Simulation summary

ScTiNb [P4/nmm, No. 129] by DFT (r2SCAN) -> mean Bader basin volume (Sc) 17.2 Å³, mean Bader basin volume (Ti) 22.3 Å³, mean Bader basin volume (Nb) 21.4 Å³
MnRh12Ir3 [P4/mmm] by DFT (r2SCAN) -> mean Bader basin volume (Mn) 10.0 Å³, mean Bader basin volume (Rh) 13.8 Å³, mean Bader basin volume (Ir) 15.3 Å³
Sc2HfGa6 [P6/mmm] by DFT (r2SCAN) -> mean Bader basin volume (Sc) 11.9 Å³, mean Bader basin volume (Hf) 15.8 Å³, mean Bader basin volume (Ga) 19.3 Å³
YPdP [P2₁/m, No. 11] by DFT (r2SCAN) -> mean Bader basin volume (Y) 14.3 Å³, mean Bader basin volume (Pd) 18.9 Å³, mean Bader basin volume (P) 20.5 Å³
Ba₂Rh₃Ir₂B₄ [Fmmm, No. 69] by DFT (r2SCAN) -> mean Bader basin volume (Ba) 21.6 Å³, mean Bader basin volume (Rh) 17.2 Å³, mean Bader basin volume (Ir) 18.4 Å³, mean Bader basin volume (B) 8.8 Å³
SrCrNiAs₂ [I-4m2, No. 119] by DFT (r2SCAN) -> mean Bader basin volume (Sr) 19.2 Å³, mean Bader basin volume (Cr) 12.1 Å³, mean Bader basin volume (Ni) 14.2 Å³, mean Bader basin volume (As) 26.3 Å³
BaScPuO₆ [P-31c, No. 163] by r2SCAN+U -> mean Bader basin volume (Ba) 26.2 Å³, mean Bader basin volume (Sc) 8.6 Å³, mean Bader basin volume (Pu) 13.2 Å³, mean Bader basin volume (O) 16.9 Å³
Fr₈Br₃Cl₅ [R-3m, No. 166] by r2SCAN+rVV10 -> mean Bader basin volume (Fr) 45.6 Å³, mean Bader basin volume (Br) 47.5 Å³, mean Bader basin volume (Cl) 40.1 Å³
La₆As₃Se₂S [C2/m, No. 12] by r2SCAN+rVV10 -> mean Bader basin volume (La) 23.1 Å³, mean Bader basin volume (As) 34.6 Å³, mean Bader basin volume (Se) 33.4 Å³, mean Bader basin volume (S) 30.6 Å³
Ni₄SnAs₃ [Imm2, No. 44] by DFT (r2SCAN) -> mean Bader basin volume (Ni) 11.6 Å³, mean Bader basin volume (Sn) 18.3 Å³, mean Bader basin volume (As) 17.7 Å³
FeNi₉Al₂ [P4/mmm, No. 123] by DFT (r2SCAN) -> mean Bader basin volume (Fe) 10.0 Å³, mean Bader basin volume (Ni) 12.3 Å³, mean Bader basin volume (Al) 5.0 Å³
Ag₂ICl [I-42d, No. 122] by r2SCAN+rVV10 -> mean Bader basin volume (Ag) 24.5 Å³, mean Bader basin volume (I) 42.6 Å³, mean Bader basin volume (Cl) 28.2 Å³
La₂MnTiS₆ [P2₁/c, No. 14] by DFT (r2SCAN) -> mean Bader basin volume (La) 20.4 Å³, mean Bader basin volume (Mn) 11.0 Å³, mean Bader basin volume (Ti) 9.0 Å³, mean Bader basin volume (S) 25.8 Å³
Ca₁₂Ni₆Ga [Im-3, No. 204] by DFT (r2SCAN) -> mean Bader basin volume (Ca) 18.2 Å³, mean Bader basin volume (Ni) 34.5 Å³, mean Bader basin volume (Ga) 61.5 Å³
MnAsS [P21/c] by DFT (r2SCAN) -> mean Bader basin volume (Mn) 11.6 Å³, mean Bader basin volume (As) 22.7 Å³, mean Bader basin volume (S) 22.7 Å³
ZrZnIn [Amm2, No. 38] by DFT (r2SCAN) -> mean Bader basin volume (Zr) 17.0 Å³, mean Bader basin volume (Zn) 18.6 Å³, mean Bader basin volume (In) 23.5 Å³